DFT results

Sc2Ni2Sn intermetallic (space group #127) was studied in r2SCAN, where its volume of the unit cell equals 168.2 Å³, its number of formula units Z equals 2 and its volume per atom equals 16.82 Å³.